Calculations on trigonal Cu2PbSiS4 (P3221) with r²SCAN yield a volume of the conventional unit cell of 480.5 Å³ and a number of formula units Z of 3. Calculations on hexagonal lithium zinc carbide LiZnC12 (P6/mmm) with r²SCAN yield a volume of the conventional unit cell of 167.2 Å³ and a number of atoms in the cell of 14. With PBEsol, we obtain for cubic indium bismuth antimonide In4BiSb3 (P-43m) a volume of the conventional unit cell (8 atoms) of 283.7 Å³ and a volume per atom of 35.46 Å³. Calculations on orthorhombic SnSeCNF (Pnma) with optPBE-vdW yield a volume of the conventional unit cell (20 atoms) of 430.5 Å³. With GFN1-xTB (tight binding), we obtain for hexagonal-diamond Ge (P63/mmc) a volume of the conventional unit cell of 97.39 Å³, a number of atoms in the cell of 4 and a volume per atom of 24.35 Å³. Calculations on CaN6 (P21/m) with SCAN+rVV10 yield a volume of the conventional unit cell (14 atoms) of 177.2 Å³ and a volume per atom of 12.66 Å³. Calculations on CdZn4S4Te (R3m) with PBE yield a volume of the conventional unit cell (hexagonal axes) of 693.3 Å³ and a number of formula units Z of 3. Calculations on tetragonal Al2CuPt2CoTi2 (P-4m2) with PET-OMat-S (machine-learned potential) (remark: not the ground state) yield a volume of the conventional unit cell (Z = 1) of 115.0 Å³.